First-principles data

With PBEsol + SOC, we obtain for Pd3Tl2S2 (R-3m) a ħω_p,a of 2.6 eV and a c-axis plasma frequency of 2.6 eV.

Calculations on GaZr<sub>2</sub>C (R-3m) with r2SCAN meta-GGA yield an unscreened plasma energy ħω_pl of 4.2 eV, a r.m.s. band velocity at the Fermi level of 0.62 ×10⁶ m/s, a N(E<sub>F</sub>) for both spins of 0.30 per eV per atom, an electron-phonon coupling parameter λ<sub>ep</sub> of 0.36, an electron–phonon transport coupling constant λ<sub>tr</sub> of 0.39 and an energy below which phonons contribute 50% of the transport coupling constant λ<sub>tr</sub> of 18 meV.

With r2SCAN meta-GGA, we obtain for CoMoB (Pnma) a ħω_p,a of 1.6 eV, a b-axis plasma energy of 2.2 eV and a c-axis plasma frequency of 1.8 eV.

Calculations on L12 Pt3Zn (Pm-3m) with PBEsol + SOC yield an unscreened plasma energy ħω_pl of 5.2 eV, a r.m.s. band velocity at the Fermi level of 0.35 ×10⁶ m/s, a logarithmic average phonon frequency ω<sub>log</sub> of 12 meV, an Allen–Dynes root-mean-square phonon frequency ω<sub>2</sub> of 14 meV, a λ⟨ω²⟩ of 110 meV² and a phonon energy at which the cumulative electron-phonon coupling λ(ω) reaches half its total of 13 meV.

Calculations on GaHf<sub>4</sub>Ge (I422) with PBEsol + SOC yield an unscreened plasma energy ħω_pl of 3.5 eV, a r.m.s. band velocity at the Fermi level of 0.37 ×10⁶ m/s, a N(E<sub>F</sub>) for both spins of 0.67 per eV per atom, an electron-phonon coupling parameter λ<sub>ep</sub> of 0.34, an electron–phonon transport coupling constant λ<sub>tr</sub> of 0.36 and an energy below which phonons contribute 50% of the transport coupling constant λ<sub>tr</sub> of 13 meV.

With PBEsol + SOC, we obtain for OsScGe (P-62m) an unscreened plasma energy ħω_pl of 2.4 eV, a r.m.s. band velocity at the Fermi level of 0.34 ×10⁶ m/s, a N(E<sub>F</sub>) for both spins of 0.30 per eV per atom, an electron-phonon coupling parameter λ<sub>ep</sub> of 0.37, an electron–phonon transport coupling constant λ<sub>tr</sub> of 0.52 and an energy below which phonons contribute 50% of the transport coupling constant λ<sub>tr</sub> of 16 meV.

Calculations on HfTiB4 (P6/mmm) with r2SCAN meta-GGA yield a ħω_p,a of 4.3 eV and a c-axis plasma frequency of 3.8 eV.

Calculations on Al<sub>2</sub>SrBaGe<sub>2</sub> (P-3m1) with r2SCAN meta-GGA yield a ħω_p,a of 3.9 eV and a c-axis plasma frequency of 2.7 eV.

With r2SCAN meta-GGA, we obtain for NiCa<sub>2</sub>Si<sub>3</sub> (Fmmm) a ħω_p,a of 3.7 eV, a b-axis plasma energy of 2.1 eV and a c-axis plasma frequency of 4.0 eV.

With r2SCAN meta-GGA, we obtain for Pd<sub>2</sub>PrAs<sub>2</sub> (I4/mmm) a ħω_p,a of 4.1 eV and a c-axis plasma frequency of 5.1 eV.

With r2SCAN meta-GGA, we obtain for hexagonal H2 Ni2 Th1 (No. 191) an unscreened plasma energy ħω_pl of 5.3 eV, a r.m.s. band velocity at the Fermi level of 0.53 ×10⁶ m/s, a logarithmic average phonon frequency ω<sub>log</sub> of 18 meV, an Allen–Dynes root-mean-square phonon frequency ω<sub>2</sub> of 51 meV, a λ⟨ω²⟩ of 1300 meV² and a phonon energy at which the cumulative electron-phonon coupling λ(ω) reaches half its total of 12 meV.

With r2SCAN meta-GGA, we obtain for LaRu2P2 (I4/mmm) a ħω_p,a of 3.9 eV and a c-axis plasma frequency of 5.2 eV.

With r2SCAN meta-GGA, we obtain for CuAgAu2 (P4/mmm) an unscreened plasma energy ħω_pl of 8.5 eV, a r.m.s. band velocity at the Fermi level of 1.28 ×10⁶ m/s, a logarithmic average phonon frequency ω<sub>log</sub> of 9.7 meV, an Allen–Dynes root-mean-square phonon frequency ω<sub>2</sub> of 12 meV, a λ⟨ω²⟩ of 29 meV² and a phonon energy at which the cumulative electron-phonon coupling λ(ω) reaches half its total of 9.9 meV.

With r2SCAN meta-GGA, we obtain for Nb<sub>3</sub>Ge<sub>2</sub> (P4/mbm) a ħω_p,a of 4.1 eV and a c-axis plasma frequency of 2.6 eV.

Calculations on Ni<sub>3</sub>Fe (C2/m) with DFT (PBEsol) yield a plasma frequency of the majority-spin carriers of 5.0 eV, a majority-spin density of states at the Fermi level of 0.17 per eV per atom, a majority-spin electron–phonon coupling constant λ of 0.063, a λ<sub>tr</sub> (majority spin) of 0.06, a spin-resolved plasma frequency (minority channel) of 3.2 eV and a N(E<sub>F</sub>) for minority spin of 1.10 per eV per atom.

Calculations on Ti<sub>3</sub>AlN<sub>4</sub> (Pm-3m) with r2SCAN meta-GGA yield an unscreened plasma energy ħω_pl of 6.7 eV, a r.m.s. band velocity at the Fermi level of 0.66 ×10⁶ m/s, a N(E<sub>F</sub>) for both spins of 0.37 per eV per atom, an electron-phonon coupling parameter λ<sub>ep</sub> of 0.73, an electron–phonon transport coupling constant λ<sub>tr</sub> of 1.13 and an energy below which phonons contribute 50% of the transport coupling constant λ<sub>tr</sub> of 23 meV.